At the r2SCAN level, Ta_i migration in YF3 (space group Pnma) (orthorhombic, q = +5) (remark: The lowest form's or the saddle's largest moves, in the smaller cell and then in HSE06, add up to over 0.8 Å, so HSE06's value is less sure) shows a ΔEm ([0 1 0] direction) of 1.53 eV and an upper limit on E_mig for 3D diffusion of 1.81 eV.
At the r2SCAN+rVV10 level, MgAl2Te4 (space group I-4) shows a net spin moment of 0.00 μB/atom.
According to TASK, RbAlIn2I6 (space group R3) has a calculated band-gap energy of 2.69 eV.
According to r2SCAN+rVV10 shifted to the HSE06 gap, PtSeS (space group C2/m) has a calculated energy difference ΔE (absorption onset minus band gap) of 0.43 eV, a direct optical absorption onset E_onset at 10 μm⁻¹ of 1.89 eV, a 589 nm absorption coefficient due to k-conserving transitions of 24 per μm and an ideal solar cell efficiency for a 0.5 μm thick absorber with direct absorption only of 19.9 %.
According to HSE06, CuSc4N3 (space group P63/mmc) has a max. abs. magnetic moment per Sc atom (within atomic spheres) of 0.14 μ_B and a max. abs. magnetic moment per Cu atom (within atomic spheres) of 0.14 μ_B.
According to PBEsol, ScFe4Al8 (space group I4/mmm) has a ρ(300 K) of 21.0 uOhm cm.
At the HSE06 level, lanthanum replacing barium (La_Ba) in BaMgO2 (space group P4/nmm) shows a (+/0) level relative to the valence band maximum of 4.17 eV and a (+/0) level's depth below the conduction band minimum of 0.02 eV.
At the r2SCAN level, ScHfFe2 (space group P4/mmm) shows a heat of formation of 0.01 eV per atom.
At the r2SCAN level, amorphous iron-silicon-boron (62 at.% Fe, 10 at.% Si and 28 at.% B) (remark: a learned potential made the glass) shows a density of 6.75 g/cm3.
According to r2SCAN+rVV10 shifted to the HSE06 gap, In2UCl4F2 (space group C2/m) has a refractive index n (λ → ∞) of 1.90, an ε_inf of 3.62, a 589 nm refractive index of 1.95, an optical birefringence (λ → ∞) of 0.124, an optical anisotropy Δn (589 nm) of 0.137 and an Abbe number (νd) of 29.
At the r2SCAN+rVV10 level, Zr3TeCl7 (space group P3m1) shows an energy separation to the next valence band of the same spin of 0.00 eV.
At the r2SCAN+U level, TiVO4 (space group P-42_1m) shows a V/N of 10.1 Å3/atom.
At the r2SCAN level, Ba3Ag(PF6)8 (space group Fmm2) (remark: the magnetic order is undecided) shows a maximum local moment m_max of 0.57 μ_B, a magnetization of 0.01 T and a ferromagnetic stabilization energy relative to the lowest competing magnetic order of 0.0 meV per magnetic atom.
At the r2SCAN level, Sc5ON4 (space group Immm) shows a heat of formation of -2.45 eV per atom.
At the r2SCAN+rVV10 level, Y4SnSbTe2 (space group P2/m) shows an imaginary part of the dielectric constant due to interband transitions at 0.5 eV of 1.8, an imaginary part of the dielectric constant due to interband transitions at 0.75 eV of 1.4, an imaginary part of the dielectric constant due to interband transitions at 1 eV of 3.6, an imaginary part of the dielectric constant due to interband transitions at 1.25 eV of 6.8, an imaginary part of the dielectric constant due to interband transitions at 1.5 eV of 8.8 and an imaginary part of the dielectric constant due to interband transitions at 2 eV of 9.6.
According to MACE-MPA-0 (machine-learned potential), LaYPdGa (space group Amm2) (remark: doubtful: it relaxed to a cell whose proportions differ from the given one's by over 8%) has a K0 of 55 GPa.